compound  space group  method  result
KPO₃ (potassium metaphosphate)  Cmc2₁  DFT-PBE  unit cell volume (20 atoms) 344.0 Å³; volume per atom 17.20 Å³
WTi₃  Cmcm  DFT-PBEsol  unit cell volume (16 atoms) 256.2 Å³
Cs₂BrIF₂  I4mm  DFT-r2SCAN  unit cell volume 395.1 Å³; number of formula units Z 2
RhNiOF₇  C2/m  r²SCAN+U  unit cell volume (Z = 4) 537.6 Å³